Calculated properties

r²SCAN predicts that Sr3Sn2O7 (space group I4/mmm) has a unit cell volume of 341.3 Å³ and a number of formula units Z of 2.
HSE predicts that Mg7Zn3O10 (space group P-6m2) has a unit cell volume (20 atoms) of 222.2 Å³.
r²SCAN gives AgCuAl2 (space group P-6m2) a unit cell volume (4 atoms) of 59.45 Å³ and a volume per atom of 14.86 Å³.
r2SCAN+U gives LiNiVO4 (space group P4322) a unit cell volume of 275.2 Å³ and a number of formula units Z of 4.
GGA-PBEsol gives GaAlPSb (space group P2/m) a unit cell volume of 197.8 Å³ and a number of formula units Z of 2.
GGA-PBEsol gives ScTe (space group P63/mmc) a unit cell volume (8 atoms) of 194.8 Å³.
GGA-PBEsol predicts that Ni5PdCu2 (space group I4/mmm) has a unit cell volume of 179.2 Å³ and a number of formula units Z of 2.
GGA-PBE predicts that TaIrB (space group Pmma) has a unit cell volume of 226.6 Å³, a number of atoms in the cell of 18 and a volume per atom of 12.59 Å³.
r2SCAN+rVV10 gives NaAc2PaSe6 (space group R3) a unit cell volume (hexagonal axes, Z = 3) of 945.6 Å³ and a volume per atom of 31.52 Å³.
PET-MAD-S 1.6 (machine-learned potential) gives Na2MgHgF6 (space group R3) a unit cell volume (hexagonal axes) of 398.2 Å³ and a number of atoms in the cell of 30.
GGA-PBEsol predicts that KFeSe2 (space group C2/c) has a unit cell volume (16 atoms) of 410.1 Å³.
r²SCAN gives KPt2Al3 (space group P-3m1) a unit cell volume of 127.0 Å³ and a number of atoms in the cell of 6.
r²SCAN gives In2Ga3AlAs6 (space group P3m1) a unit cell volume (Z = 1) of 295.8 Å³.
optB88-vdW gives K2EuSiSe5 (space group P21/c) a unit cell volume of 1018 Å³ and a number of atoms in the cell of 36.
GGA-PBEsol gives ZrTi2N2O (space group I4mm) a unit cell volume (Z = 2) of 123.8 Å³.
r²SCAN predicts that Ni2CuZn4 (space group I4/mmm) has a unit cell volume (Z = 2) of 170.9 Å³ and a volume per atom of 12.21 Å³.